First-principles data

We ran r2SCAN+rVV10 on AsTeCl (P63mc) and found that its ρ_calc is 4.88 g/cc, its E_hull (compound itself excluded from the hull) is 1 meV/atom and its E_coh is 2.70 eV per atom.

We ran r2SCAN on Hf4C2Te (R-3m) and found that its ρ_calc is 12 g/cc.

We ran PBEsol on ScInSi2O7 (C2) and found that its ρ_calc is 4.197 g/cc, its average nearest-neighbor distance ⟨d_NN⟩ is 1.720 Å, its a is 6.571 Å, its unit-cell parameter b is 8.582 Å, its lattice parameter c is 4.717 Å and its conventional-cell β is 102.7 deg.

We ran r2SCAN on amorphous Cu74N26 (remark: a learned potential made the glass) and found that its volumetric mass density is 6.325 g/cc, its mean coordination is 8.667, its average nearest-neighbor bond length is 2.404 Å and its formation energy relative to the pure elements is 0.348 eV per atom.

When Ba4Si23 (Pm-3n) is calculated with r2SCAN, the ρ_calc is 3.58 g/cc, the E_hull (compound itself excluded from the hull) is 74 meV/atom, the E_coh is 4.41 eV per atom and the DOS(E_F) is 0.57 per eV per atom.

When InGeSe (R-3m) is calculated with optB86b-vdW, the ρ_calc is 5.32 g/cc and the E_hull (compound itself excluded from the hull) is 8 meV/atom.

We ran r2SCAN+U on Sr7Cu4Tc6O21 (P-1) and found that its ρ_calc is 6.16 g/cc and its E_hull (compound itself excluded from the hull) is 34 meV/atom.

We ran r2SCAN on Ag3Cd2Al3O8 (P-4) and found that its ρ_calc is 5.84 g/cc, its E_hull (compound itself excluded from the hull) is 112 meV/atom and its E_coh is 4.60 eV per atom.

We ran r2SCAN on amorphous cobalt-niobium-zirconium alloy (91 at.% Co, 7 at.% Nb and 2 at.% Zr) (remark: a learned potential made the glass) and found that its density d is 8.84 g/cc.

We ran HSE06 on HgCdMgS3 (C222) and found that its ρ_calc is 4.860 g/cc, its average nearest-neighbor distance ⟨d_NN⟩ is 2.488 Å, its a is 5.841 Å, its unit-cell parameter b is 17.41 Å and its lattice parameter c is 5.826 Å.

We ran r2SCAN+D3(BJ) on As3PS6 (P21) and found that its ρ_calc is 3.182 g/cc, its average nearest-neighbor distance ⟨d_NN⟩ is 2.211 Å, its a is 4.318 Å, its unit-cell parameter b is 9.609 Å, its lattice parameter c is 11.27 Å and its conventional-cell β is 90.06 deg.

We ran r2SCAN on WV12Ta6TiS38 (P3) and found that its ρ_calc is 4.67 g/cc, its E_coh is 5.07 eV per atom and its DOS(E_F) is 0.199 per eV per atom.